At the DFT (LDA) level, HfNbW2N4 in P3m1 shows a unit cell volume (Z = 1) of 82.59 Å³.